At the r²SCAN level, Mg8GeSi3O16 (space group P-4m2, tetragonal) shows a density of 3.78 g/cm³, an energy above competing phases of 43 meV/atom and a cohesive energy of 5.66 eV/atom.

According to r²SCAN, Ba2MnPt3Sn4 (space group P-4m2, tetragonal) has a density of 9.38 g/cm³.

According to r²SCAN, Mg2ZrCr (space group P4/nmm) has a density of 3.93 g/cm³, an energy above competing phases of 18 meV/atom, a cohesive energy of 3.14 eV/atom and a states at Fermi level of 0.33 per eV per atom.

According to r²SCAN, V4AlSn (space group P4/mmm) has a density of 6.30 g/cm³, an energy above competing phases of 47 meV/atom, a cohesive energy of 4.44 eV/atom and a states at Fermi level of 0.93 per eV per atom.

At the r²SCAN+rVV10 level, Zn3HfS5 (space group Pm) shows a density of 4.81 g/cm³, an energy above competing phases of 26 meV/atom and a cohesive energy of 4.24 eV/atom.

According to r²SCAN+rVV10, K4CdO3 (space group Imm2, orthorhombic) has a density of 3.25 g/cm³, an energy above competing phases of 80 meV/atom and a cohesive energy of 2.93 eV/atom.

At the r²SCAN+rVV10 level, amorphous In0.41Sn0.3Mg0.17Ge0.12O1.63 (remark: a learned potential made the glass) shows a density of 6.068 g/cm³, a Young's modulus of 110.966 GPa, a mean coordination of the cations of 5.506, a mean bond length of 2.074 Å and a formation energy of -1.921 eV/atom.

At the r²SCAN+U level, Mn2Ge2O7 (space group C2/m, monoclinic) (remark: elastically unstable) shows a density of 4.73 g/cm³.

According to r²SCAN+rVV10, NiTeSe5 (space group P1, triclinic) has a density of 5.51 g/cm³, an energy above competing phases of 55 meV/atom, a cohesive energy of 3.09 eV/atom and a states at Fermi level of 0.16 per eV per atom.

At the r²SCAN level, Ge(SeO3)2 (space group P21/c, monoclinic) shows a density of 4.25 g/cm³, an energy above competing phases of -49 meV/atom and a cohesive energy of 3.99 eV/atom. Experimentally, it has a density of 4.336 g/cm³ (α, monoclinic, single crystal, X-ray density from lattice parameters).

At the r²SCAN level, La2FeCoGe4 (space group Amm2) shows a density of 7.17 g/cm³.

At the r²SCAN level, Sc15RuGe32 (space group Cm) shows a density of 5.90 g/cm³, an energy above competing phases of 56 meV/atom, a cohesive energy of 4.50 eV/atom and a states at Fermi level of 0.35 per eV per atom.

According to r²SCAN+rVV10, amorphous aluminum hafnium oxynitride (Hf/(Al+Hf) = 0.44, N/(N+O) = 0.26) (remark: a learned potential made the glass) has a density of 6.572 g/cm³, a Young's modulus of 159.629 GPa, a mean coordination of the cations of 5.071, a mean bond length of 1.982 Å and a formation energy of -2.893 eV/atom.

According to r²SCAN+rVV10, amorphous Zn0.46Sn0.23Ge0.17W0.14O1.68 (remark: a learned potential made the glass) has a density of 5.893 g/cm³, a Young's modulus of 84.3 GPa, a mean coordination of the cations of 4.86, a mean bond length of 1.956 Å and a formation energy of -1.79 eV/atom.

At the r²SCAN level, ilmenite ZnSnO3 shows a density of 6.76 g/cm³, an energy above competing phases of 55 meV/atom and a cohesive energy of 4.37 eV/atom.

According to r²SCAN, amorphous Ni0.79Hf0.14Si0.07 (remark: a learned potential made the glass) has a density of 10.194 g/cm³ and a formation energy of -0.268 eV/atom.

At the r²SCAN+rVV10 level, amorphous Al50Si39Mg11 oxide (remark: a learned potential made the glass) shows a density of 2.798 g/cm³, a Young's modulus of 108.492 GPa, a mean coordination of the cations of 4.298, a mean bond length of 1.768 Å and a formation energy of -3.073 eV/atom.

According to r²SCAN+rVV10, Cd3Te2S (space group P3m1) has a density of 5.53 g/cm³, an energy above competing phases of 45 meV/atom and a cohesive energy of 2.56 eV/atom.

According to r²SCAN, Sr4Ga6O12S (space group I-43m, cubic) (biaxial ε_∥ = +0.75%, (001) plane) has a density of 3.814 g/cm³, a mean distance to the nearest neighbour of 1.993 Å, a shortest distance from O to its first shell of neighbours of 1.841 Å, a longest distance from O to its first shell of neighbours of 1.844 Å and a strain normal to the (001) plane of -1.067 %.

According to r²SCAN, Zr3Ti4Al13 (space group P4/mmm) has a density of 4.05 g/cm³, an energy above competing phases of 71 meV/atom, a cohesive energy of 4.58 eV/atom and a states at Fermi level of 0.42 per eV per atom.

At the r²SCAN+rVV10 level, amorphous Si0.37Al0.33La0.3O1.69 (remark: a learned potential made the glass) shows a density of 3.97 g/cm³.

According to r²SCAN+rVV10, CdAs2O6 (space group P321, trigonal) has a density of 6.32 g/cm³, an energy above competing phases of 126 meV/atom and a cohesive energy of 4.07 eV/atom.

According to r²SCAN, YInS3 (space group Pnma, orthorhombic) has a density of 4.73 g/cm³, an energy above competing phases of 84 meV/atom and a cohesive energy of 4.58 eV/atom.

At the r²SCAN level, LaScHfO5 (space group P21) shows a density of 6.67 g/cm³, an energy above competing phases of 61 meV/atom and a cohesive energy of 7.35 eV/atom.